DFT results

Task: estimate the r2SCAN result for Li2PtF6 (space group P-31m).
Answer: unit-cell volume 93.06 Å³ and number of atoms in the cell 9

Task: estimate the r2SCAN+rVV10 result for NbBr2Cl2 (space group Immm).
Answer: unit-cell volume 532.8 Å³ and number of formula units Z 4

Q: What does MACE-MPA-0 (machine-learned potential) give for SnB2MoO6 (space group R-3)?
A: The volume of the conventional unit cell (hexagonal axes, Z = 3) is 357.5 Å³.

Task: estimate the MACE-MPA-0 (machine-learned potential) result for CuS (space group P42/mmc).
Answer: unit-cell volume 72.10 Å³ and number of formula units Z 2

Q: What does EAM (force field) give for CoPt6Al (space group P4/mmm)?
A: The unit cell volume (Z = 1) is 115.8 Å³ and the volume per atom is 14.48 Å³.

Task: estimate the SevenNet-l3i5+D3(BJ) (machine-learned potential) result for Zr2TiO6 (space group P42/mnm).
Answer: cell volume 219.8 Å³ and number of formula units Z 2

Q: What does PET-OMAD-S (machine-learned potential) give for Ca2CdAl7 (space group P4mm)?
A: The unit cell volume (10 atoms) is 209.8 Å³.

Task: estimate the PBE result for Cu2ClI (space group Pmc21).
Answer: volume of the conventional unit cell 190.5 Å³, number of formula units Z 2 and volume per atom 23.81 Å³

Q: What does r2SCAN give for CsGd2Pt7 (space group R-3m)?
A: The cell volume (hexagonal axes, Z = 3) is 746.4 Å³ and the volume per atom is 24.88 Å³.

Task: estimate the r2SCAN result for TaPdGa (space group I4mm).
Answer: volume of the unit cell (6 atoms) 92.64 Å³

Task: estimate the PBEsol result for PbSi3CGe3 (space group Amm2).
Answer: cell volume (Z = 2) 300.1 Å³

Task: estimate the r2SCAN+rVV10 result for C12H8FeN2 (space group P21/m).
Answer: unit cell volume (Z = 2) 452.2 Å³

Task: estimate the PBEsol result for B2 TiAl (space group Pm-3m).
Answer: unit cell volume (2 atoms) 31.44 Å³

Task: estimate the PBEsol result for TaVO5 (space group I4mm).
Answer: volume of the conventional unit cell (Z = 2) 237.7 Å³ and volume per atom 16.98 Å³

Q: What does PBE give for NbS2 (space group R3m)?
A: The volume of the unit cell (hexagonal axes) is 199.4 Å³ and the number of formula units Z is 3.

Q: What does PBE give for Heusler Ni2MnSi?
A: The cell volume V is 185.2 Å³, the number of formula units Z is 4 and the volume per atom is 11.58 Å³.

Q: What does r2SCAN+rVV10 give for Ge2SeS (space group Pmc21)?
A: The unit-cell volume is 179.0 Å³ and the number of formula units Z is 2.

Task: estimate the HSE06 result for Ac2MgO4 (space group I4/mmm).
Answer: unit-cell volume 223.4 Å³, number of formula units Z 2 and volume per atom 15.96 Å³

Q: What does r2SCAN give for MgRhIn (space group Pmmm)?
A: The cell volume (Z = 1) is 60.66 Å³ and the volume per atom is 20.22 Å³.

Task: estimate the HSE06 result for TiNiSi3 (space group Cmmm).
Answer: volume of the conventional unit cell 279.4 Å³ and number of formula units Z 4

Task: estimate the MACE-MPA-0 (machine-learned potential) result for Ti2SiO (space group R3m) (remark: doubtful: it relaxed to a cell whose proportions differ from the given one's by over 8%).
Answer: unit-cell volume (hexagonal axes) 147.6 Å³, number of formula units Z 3 and volume per atom 12.30 Å³

Task: estimate the r2SCAN result for Li2ZnO2 (space group P-4m2).
Answer: cell volume V (5 atoms) 47.05 Å³

Q: What does r2SCAN give for Ba2GdCu3O7 (space group Pmmm)?
A: The conventional cell volume (13 atoms) is 173.4 Å³ and the volume per atom is 13.34 Å³.

Task: estimate the SCAN result for wurtzite MgS (space group P63mc).
Answer: cell volume V (Z = 2) 89.75 Å³ and volume per atom 22.44 Å³

Q: What does r2SCAN give for CsGaO2 (space group Ima2)?
A: The cell volume V (16 atoms) is 285.6 Å³.

Task: estimate the PBEsol result for Na2Ti9N12 (space group C2/m).
Answer: cell volume (Z = 2) 490.8 Å³ and volume per atom 10.67 Å³

Task: estimate the SevenNet-0 (machine-learned potential) result for Cs2Ti2Te3Se (space group P1).
Answer: unit cell volume 338.5 Å³ and number of formula units Z 1

Task: estimate the PBEsol result for Na2MnSnSe4 (space group I-4).
Answer: conventional cell volume (16 atoms) 449.6 Å³ and volume per atom 28.10 Å³

Q: What does r2SCANh give for NaSbSe2 (space group P-1)?
A: The volume of the unit cell (Z = 3) is 320.0 Å³.

Q: What does PET-OMat-S (machine-learned potential) give for CdHgTe2 (space group Pmn21)?
A: The unit cell volume is 293.6 Å³ and the number of formula units Z is 2.

Task: estimate the HSE06 result for TaPd6Zn (space group P4/mmm).
Answer: unit-cell volume 119.4 Å³ and number of formula units Z 1

Task: estimate the PBEsol result for Co2Pd5AuNi6 (space group C2).
Answer: conventional cell volume (Z = 2) 350.6 Å³ and volume per atom 12.52 Å³